First-principles data

TmPO4 (I4_1/amd) by r2SCAN shifted to the HSE06 gap → refractive index at 589 nm (across c) 1.72, refractive index at 589 nm (along c) 1.79; vs measured: refractive index = 1.678 (at 589 nm, in the basal plane), refractive index = 1.849 (at 589 nm, along c)